DFT results

At the r²SCAN level, Ca2SnGeTe4 in R-3m shows a unit-cell volume (hexagonal axes, 24 atoms) of 754.1 Å³.
At the r²SCAN level, Ru2SiSe4 in Fd-3m shows a unit-cell volume (56 atoms) of 1124 Å³.
According to r2SCAN+rVV10, half-Heusler TiNiSb has a unit-cell volume of 204.5 Å³ and a number of formula units Z of 4.
At the PET-MAD-S 1.6 (machine-learned potential) level, Ti6PdIn in Pm-3 shows a unit-cell volume of 135.1 Å³ and a number of atoms in the cell of 8.